r2SCAN+rVV10 run on Cs2BeCrS4 [Fddd] finished: Bader partial charge averaged over Cs sites = 0.83 e, Bader partial charge averaged over Be sites = 1.67 e, Bader partial charge averaged over Cr sites = 1.36 e, Bader partial charge averaged over S sites = -1.17 e
r2SCAN meta-GGA run on hafnium niobium aluminum carbide (HfNb₃Al₂C₂) [P3m1, trigonal] finished: interband ε2 at 3 eV = 17, interband ε2 at 5 eV = 11
MACE-MPA-0 (machine-learned potential) run on lanthanum europium nickel oxide (LaEuNi₂O₆) [P4/mmm, tetragonal] finished: lowest zone-center optical phonon frequency (negative if imaginary) = 11.04 cm⁻¹
r2SCAN meta-GGA run on SrPdAl₆ intermetallic [P4/mmm, tetragonal] (remark: metallic, and in good metals electrons carry most of the heat) finished: K/G = 1.69, P-wave velocity VP = 6.14 km s⁻¹, vt = 3.53 km s⁻¹, vm = 3.92 km s⁻¹, Debye temperature θD = 430 K, minimum lattice thermal conductivity = 1.0 W m⁻¹ K⁻¹
r2SCAN meta-GGA run on hafnium tantalum nitride (HfTa₅N₃) [Cm, monoclinic] finished: enthalpy of formation = -1.11 eV atom⁻¹
r2SCAN meta-GGA run on MgTi₂CoIr₂Ga₂ [P4̄m2, tetragonal] finished: electronic density of states at the Fermi level N(EF) = 0.45 per eV per atom
r2SCAN meta-GGA run on LaOSe [Cmce, orthorhombic] finished: mean La Bader volume = 19.8 Å^3, mean O Bader volume = 15.4 Å^3, mean Se Bader volume = 27.8 Å^3
MACE-MPA-0+D3(BJ) (machine-learned potential) run on InGa₅Bi₆ intermetallic [P3m1, trigonal], lattice parameters set to InGa₅Sb₆ values finished: lowest zone-center optical phonon frequency (negative if imaginary) = 11.99 cm⁻¹
HSE06 hybrid DFT run on Ba3In2O6 [I4/mmm], (001) surface, ending in O over Ba, from the bulk band edges finished: CBM depth below vacuum = 2.87 eV
r2SCAN+rVV10 run on YTeSe [Immm, orthorhombic] finished: Se 4p-band center vs. EF (occupied states) = -2.02 eV
r2SCAN meta-GGA run on BaAsO₃ [P1, triclinic] finished: minimum As–O interatomic distance = 1.67 Å, minimum Ba–O interatomic distance = 2.63 Å
r2SCAN meta-GGA run on Sr2LaPd9 [P63/mmc] finished: enthalpy of formation = -0.63 eV atom⁻¹
r2SCAN+rVV10 run on Ba₄N₂HCl [R3̄m, rhombohedral] finished: mh* (ab plane) = 2.1 mₑ, hole effective mass along [001] = 2.8 mₑ
HSE06 hybrid DFT run on Cu₂CdGeTe₃S [Cm, monoclinic] finished: calculated direct band gap = 0.84 eV, calculated energy gap including spin-orbit interaction = 0.72 eV, ρ_calc = 5.70 g/cm3, decomposition energy (negative if stable) = 24 meV/atom
r2SCAN meta-GGA run on Ag2InAsS4 [P1] finished: Bader partial charge averaged over Ag sites = 0.47 e, Bader partial charge averaged over In sites = 1.37 e, Bader partial charge averaged over As sites = 0.89 e, Bader partial charge averaged over S sites = -0.80 e
r2SCAN meta-GGA run on LaPd6P4 [P-6m2] finished: optical reflectivity R at 450 nm = 38 %, optical reflectivity R at 550 nm = 44 %, optical reflectivity R at 633 nm = 47 %, optical reflectivity R at 650 nm = 49 %
GGA-PBEsol run on wurtzite magnesium telluride, biaxial ε∥ = +1.5%, (0001) plane (remark: without LO-TO splitting) finished: highest-frequency Γ mode without LO–TO splitting = 253 cm⁻¹
r2SCAN+U run on sodium ferrate(V) [P2/c, monoclinic] finished: E_hull = 21 meV/atom, ρ_calc = 3.57 g/cm3
r2SCAN shifted to the HSE06 gap+SOC run on PtGe₂Te₂Se₂ [C2/m, monoclinic] finished: calculated absorption onset relative to the band gap = 0.09 eV, direct absorption edge (α = 10 μm⁻¹) = 1.22 eV, direct-transition absorption coefficient α(589 nm) = 63 per μm, ideal PCE at 0.5 μm absorber thickness (direct transitions only) = 9.4 %
r2SCAN meta-GGA run on tantalum ruthenium silicide (TaRu₅Si₄) [P4/mmm, tetragonal], biaxial ε∥ = -1.5%, (110) plane finished: lowest zone-center optical phonon frequency (negative if imaginary) = 32.28 cm⁻¹
r2SCAN meta-GGA run on thallium(I) orthovanadate [Imm2, orthorhombic] finished: refractive index for light polarized along the a axis = 2.317, refractive index for polarisation parallel to the b-axis = 2.305, refractive index for polarisation parallel to the c-axis = 2.216
PET-OMat-S (machine-learned potential) run on MgCu₂In intermetallic [Fm3̄m, cubic], (110) surface, slab thickness = 11.1 Å finished: γ_surf = 0.86 J/m²
r2SCAN meta-GGA run on Ba₃(VO)₂(PO₄)₄ [P1̄, triclinic], at 300 kelvin finished: median mean free path of heat-carrying phonons = 2.4 nm, median vg (heat carriers) = 2.0 km s⁻¹, median phonon lifetime (heat-carrying modes) = 1.5 ps
r2SCAN+U run on CoRhTeO6 [P-31c] finished: local magnetic moment on Co = 2.69 μB, local magnetic moment on Rh = 0.43 μB, local magnetic moment on O = 0.10 μB
r2SCAN with HSE06 band edges run on CaAg2O4 [I41/a], Y on Ca's site, in equilibrium with the phases into which the crystal would decompose (remark: further charges may be stable) finished: formation energy (charge +1, Fermi level at VBM) = -1.93 eV
r2SCAN meta-GGA run on cesium lithium osmium oxide (CsLiOsO₄) [I4̄, tetragonal] finished: lowest zone-center optical phonon frequency (negative if imaginary) = 66.27 cm⁻¹
r2SCAN meta-GGA run on Fe₇Ni₂ intermetallic [P3̄m1, trigonal], (0001) surface, slab thickness = 14.6 Å finished: density of states N(E) averaged over approximately EF ± 0.2 eV = 0.714 states/eV per atom, spin polarization ratio near the Fermi energy = -62.23 %, maximum local spin moment = 3.026 μB
r2SCAN with HSE06 band edges run on δ-strontium metasilicate, N(O), Wyckoff site 2i, x = 0.44, y = 0.69, z = 0.86 finished: emission linewidth at 300 K for electron capture by the 0 charge state = 0.82 eV
HSE06 hybrid DFT run on barium iron selenide (BaFe₂Se₄) [I4/m, tetragonal] finished: electronic dielectric constant = 7.42, refractive index = 2.72, Δn = 0.427, reflectance in the transparent region below the gap = 0.214, electronic polarizability = 29.7 Å³ per formula unit
GGA-PBEsol run on Mn₆Fe₃Co₂Ni intermetallic [Cm, monoclinic] finished: ρ_calc = 9.257 g/cm3, mean nearest-neighbour distance = 2.382 Å, lattice parameter a = 8.873 Å, length of lattice vector b = 7.297 Å, c-axis lattice parameter = 4.253 Å, angle between the a and c axes of the conventional cell = 118.6 deg
r2SCAN meta-GGA run on Ta₃NbMo₈ intermetallic [Immm, orthorhombic] finished: enthalpy of formation = -0.16 eV atom⁻¹
r2SCAN meta-GGA run on Ru₃Ti₂Al intermetallic [P3̄m1, trigonal] finished: density of states N(E) averaged over approximately EF ± 0.4 eV = 0.509 states/eV per atom, VRH shear modulus G = 110.3 GPa, modulus of elasticity (Hill average) = 285.3 GPa, highest zone-center phonon frequency of the computed cell = 349.3 cm⁻¹, E_mix (ref. RuAl and RuTi, both Pm3̄m) = -63.51 meV/atom, Poisson's ratio (Hill) = 0.293